monoclinic Ga₂AgS₃I (No. 8) by PET-MAD-S 1.6 (machine-learned potential) => formation energy per atom -0.7 eV atom⁻¹
sulvanite Cu3NbTe4 (P-43m), (110) surface by r²SCAN+rVV10 => γ_surf 0.7 J m⁻²
monoclinic Hg₅CsCl₁₁ (No. 12), (110)-oriented surface, top layer Cl, then Hg (out of HgCl) and Cl, from the bulk band edges by HSE06 hybrid DFT => surface electron affinity 4.2 eV
tetragonal Y₅SiTe₄ (No. 87), (110)-oriented surface by r²SCAN+rVV10 => work function φ 3.0 eV